{"compound": "Ba2LaNbO6", "space_group": "C2/m", "method": "PBEsol", "unit-cell volume (20 atoms) [Å³]": 316.3}
{"compound": "rocksaline MgMoN₂", "method": "r2SCAN", "unit cell volume [Å³]": 77.04, "number of atoms in the cell": 8}
{"compound": "lithium perrhenate", "space_group": "P3₁21, no. 152", "method": "r2SCAN", "cell volume [Å³]": 305.3, "number of atoms in the cell": 18}
{"compound": "Sc-Ta-Fe compound ScTaFe₂", "space_group": "Fm3̄m, no. 225", "method": "r²SCAN+rVV10", "unit cell volume (16 atoms) [Å³]": 225.1}
{"compound": "indium tin arsenide (InSnAs)", "space_group": "Imm2, no. 44", "method": "r²SCAN+rVV10", "volume of the unit cell (12 atoms) [Å³]": 365.3}
{"compound": "strontium calcium zinc nitride (SrCaZnN₂)", "space_group": "I4mm, no. 107", "method": "r2SCAN", "cell volume [Å³]": 176.9, "number of formula units Z": 2, "volume per atom [Å³]": 17.69}
{"compound": "Li-Cu-Zn compound LiCu₆Zn₃", "space_group": "P2₁/m, no. 11", "method": "r2SCAN", "volume of the conventional unit cell [Å³]": 243.2, "number of formula units Z": 2}
{"compound": "Be2Si2AsP3", "space_group": "C2", "method": "r2SCAN", "volume of the unit cell [Å³]": 275.7, "number of atoms in the cell": 16}
{"compound": "Al3PAs2", "space_group": "P3m1", "method": "r2SCAN", "unit-cell volume (Z = 2) [Å³]": 265.1, "volume per atom [Å³]": 22.09}
{"compound": "cubic potassium hexaiodoplatinate", "method": "PET-MAD-S 1.6 (machine-learned potential)", "conventional cell volume [Å³]": 1419, "number of formula units Z": 4}
{"compound": "Cl₆In₈S₅Se", "space_group": "Cm, no. 8", "method": "r²SCAN+rVV10", "unit cell volume (40 atoms) [Å³]": 1038}
{"compound": "Ti-Ag compound TiAg₂", "space_group": "P6/mmm, no. 191", "method": "optB88-vdW", "volume of the conventional unit cell (Z = 1) [Å³]": 51.93, "volume per atom [Å³]": 17.31}
{"compound": "La-Au-Pb compound La₄Au₃Pb", "space_group": "Pmm2, no. 25", "method": "mBEEF", "unit cell volume (Z = 1) [Å³]": 230.5, "volume per atom [Å³]": 28.81}
{"compound": "Cd3HgZnTe5", "space_group": "Cm", "method": "PET-MAD-S 1.6 (machine-learned potential)", "volume of the unit cell (20 atoms) [Å³]": 677.8}
{"compound": "FeI₈Ni₈O₄₈Pb₇", "space_group": "P1, no. 1", "method": "r2SCAN", "unit cell volume [Å³]": 946.1, "number of atoms in the cell": 72}
{"compound": "Ca-Sc-Ta-Ir compound CaScTaIr₂", "space_group": "I4̄m2, no. 119", "method": "PBEsol", "unit cell volume (Z = 2) [Å³]": 205.0}
{"compound": "V2NbCN2", "space_group": "Imm2", "method": "HSE06", "conventional cell volume [Å³]": 242.3, "number of atoms in the cell": 24, "volume per atom [Å³]": 10.10}
{"compound": "cadmium beryllium telluride (Cd₂Be₅Te₇)", "space_group": "R3m, no. 160", "method": "PBEsol", "unit cell volume (hexagonal axes) [Å³]": 1058, "number of formula units Z": 3}
{"compound": "Cu-Au-Ag compound CuAuAg₇", "space_group": "P312, no. 149", "method": "MACE-MPA-0 (machine-learned potential)", "unit-cell volume [Å³]": 156.6, "number of atoms in the cell": 9}
{"compound": "Rb2CaMgF6", "space_group": "Fm-3m", "method": "r2SCAN", "unit cell volume [Å³]": 609.9, "number of formula units Z": 4}
{"compound": "lead bismuth selenide (Pb₇Bi₄Se₁₃)", "space_group": "C2/m, no. 12", "method": "PBE", "volume of the conventional unit cell (Z = 2) [Å³]": 1462, "volume per atom [Å³]": 30.45}
{"compound": "HfSSe₇Sn₃", "space_group": "P3m1, no. 156", "method": "r²SCAN+D3(BJ)", "cell volume V (Z = 1) [Å³]": 307.4}
{"compound": "cesium-I", "method": "r²SCANh", "unit cell volume [Å³]": 247.2, "number of atoms in the cell": 2, "volume per atom [Å³]": 123.6}
{"compound": "Ta-W-Ru-Ir compound TaWRu₄Ir₂", "space_group": "C2/m, no. 12", "method": "LDA", "cell volume [Å³]": 223.8, "number of formula units Z": 2}
{"compound": "potassium palladium selenide (K₂PdSe₂)", "space_group": "Cmc2₁, no. 36", "method": "MACE-MPA-0 (machine-learned potential)", "unit-cell volume [Å³]": 579.1, "number of formula units Z": 4}
{"compound": "copper silver aluminum sulfide (Cu₂AgAl₃S₆)", "space_group": "C2, no. 5", "method": "r2SCAN", "unit cell volume [Å³]": 461.3, "number of atoms in the cell": 24}
{"compound": "GeHf₂Te₂", "space_group": "R3̄m, no. 166", "method": "r2SCAN", "cell volume (hexagonal axes, Z = 3) [Å³]": 398.0}
{"compound": "cubic CuO₄Rh₂", "method": "MACE-MPA-0 (machine-learned potential)", "unit cell volume [Å³]": 639.5, "number of formula units Z": 8, "volume per atom [Å³]": 11.42}
{"compound": "tetragonal tungsten disilicide", "method": "PET-OMATPES (a learned potential that was trained on r²SCAN), at its own relaxed structure and not DFT's", "cell volume [Å³]": 80.64, "number of atoms in the cell": 6}
{"compound": "Cl₄GaMoO", "space_group": "C2, no. 5", "method": "rVV10", "unit cell volume [Å³]": 321.1, "number of atoms in the cell": 14}
{"compound": "potassium mercury tin iodide (K₂HgSnI₆)", "space_group": "P4/mmm, no. 123", "method": "PBE", "volume of the unit cell [Å³]": 460.5, "number of formula units Z": 1, "volume per atom [Å³]": 46.05}
{"compound": "B₅OTi₄", "space_group": "Cmcm, no. 63", "method": "r2SCAN", "cell volume V (40 atoms) [Å³]": 364.4, "volume per atom [Å³]": 9.110}